Crystal, Space group, System, Method, Remark, Result
(201) Y4CS2 surface, Cmmm, "Y-terminated, with Y2CS2 beneath", DFT (r2SCAN), -, WF 2.50 eV
CaSn2Br6, C2/m, -, r2SCAN+rVV10, -, hull distance 7 meV per atom; cohesive energy of the solid 3.32 eV per atom; ρ 4.52 g cm⁻³; formation energy with SOC -1.304 eV per atom
La3ScMg2, Cmmm, -, DFT (r2SCAN), -, ρ × λ (worst axis) 24.6 ×10⁻¹⁶ Ω m²; degree of transport spin polarisation 1 %
LaY2Ag3, P4/mmm, -, DFT (r2SCAN), -, calculated energy band gap 0.00 eV
V8W5, R-3m, -, DFT (r2SCAN), -, electronic density of states at the Fermi level N(EF) 0.51 per eV per atom
(100) Ga2BAs2Sb surface, Imm2, t_film = 3.9 Å, hybrid DFT (HSE06), -, surface energy γ 0.56 J/m^2
NaLi2AcBi2, P-3m1, at 600 K, r2SCAN+rVV10, -, phonon frequency at which cumulative κ_lat reaches 50% of the total 36 cm^-1; phonon frequency at which cumulative κ_lat reaches 90% of the total 62 cm^-1
MgNb2Co3Sb3, Cc, -, r2SCAN with spin–orbit coupling, -, spin-orbit-induced spin splitting in the valence band 6 meV; spin splitting of the conduction band 0.00 meV; conduction-band spin-splitting coefficient α 0.09 eV Å
Bi2CuPtO6, P21/c, calculated at 300 K, DFT (r2SCAN), -, lattice thermal conductivity along the a axis within a single 100 nm grain 4.7 W/(m K); phonon thermal conductivity in the b direction inside one 100 nm grain 3.5 W/(m K); lattice thermal conductivity along the c axis within a single 100 nm grain 3.1 W/(m K)
Sc4BS3, Cmmm, -, DFT (r2SCAN), -, average atomic basin volume of scandium from Bader analysis 10.5 Å³; average atomic basin volume of boron from Bader analysis 21.5 Å³; average atomic basin volume of sulfur from Bader analysis 24.6 Å³
InGa7N8, Cm, Sn on In's site, r2SCAN with HSE06 band edges, further charges may be stable, (+1/0) charge transition level above the VBM 2.67 eV; (+1/0) charge transition level below the CBM 0.02 eV
Pnma PtSi(101) on P-4m2 AlInAs2(100) [zincblende (110)], -, -, r2SCAN+rVV10, -, shortest nearest-neighbour distance across the interface 2.40 Å; interfacial dipole 0.45 eV
Mg8PdGa2, C2/m, -, DFT (r2SCAN), -, electric field gradient Vzz at Pd -2.47 ×10²¹ V/m²; ηQ(Pd) 0.15; magnitude of CQ(Pd) 39.4 MHz; highest Pd NQR frequency 11.8 MHz; electric field gradient Vzz at Ga 3.03 ×10²¹ V/m²; ηQ(Ga) 0.69
AgLa2Y, P4mm, lattice fixed to that of MgLa2Y, DFT (LDA), -, calculated energy band gap 0.00 eV
SO2, P21, at 3 GPa, vdW-DF-C09, -, calculated minimum direct energy gap 1.690 eV
Cu2ZnSnSe3S, P1, "S vacancy, growth conditions giving the lowest defect formation energy", r2SCAN with HSE06 band edges, further charges may be stable, charge-state 0 formation energy (EF at the VB maximum) 1.25 eV
cubic BaTe(100) grown on cubic CaF2(110), -, -, r2SCAN+rVV10 with HSE06 band edges, -, VBO (BaTe relative to CaF2) 5.27 eV; CBO (BaTe relative to CaF2) -2.18 eV
Ge3TeSe2, P3m1, F-for-Te substitution, r2SCAN+rVV10 with HSE06 band edges, -, (+1/-1) charge transition level above the VBM 0.38 eV; (+1/-1) charge transition level below the CBM 0.32 eV
Li2SrSe2, P-3m1, "neutral Se vacancy, 30-atom supercell, referenced to the pure elements", DFT (r2SCAN), -, ΔEf 5.18 eV
HfNbCr4, F-43m, +3% biaxial strain in the (110) plane, MACE-MPA-0 (machine-learned potential), -, "E_strain 24.10 meV per atom; average in-plane normal stress (+ tensile, − compressive) 8.629 GPa"
Mg3Ag4In, P4/mmm, -, DFT (r2SCAN), -, ρ × λ (worst axis) 12.2 ×10⁻¹⁶ Ω m²
Zr2Co2Si, C2/c, -, DFT (r2SCAN), -, K0 169 GPa
Ba5V2O4S8, Cmce, -, DFT (r2SCAN), -, hull distance 0.0 meV per atom; cohesive energy of the solid 5.09 eV per atom; ρ 4.01 g cm⁻³
Cs4Cu6O5, P31m, -, r2SCAN+U, -, G 8 GPa; E-modulus 21 GPa